Computed values

Formula  Space group  Theory  Remark  Result
orthorhombic MgTe2O5  Pbcn  DFT-r2SCAN  with most of the surface rearranged  elongation ratio of the Wulff shape 1.068; degree of flatness of the equilibrium particle shape 1.49; area fraction of the dominant facet family in the Wulff shape 56 %; ⟨γ⟩_Wulff 0.46 J m⁻²; 5 nm particle formation energy -1.546 eV atom⁻¹; particle sphericity from the Wulff construction 0.89
hexagonal Sr3RhIn3Sn2  P-62m  DFT-r2SCAN  -  density of states at the Fermi level with spin-orbit coupling 0.69 per eV per atom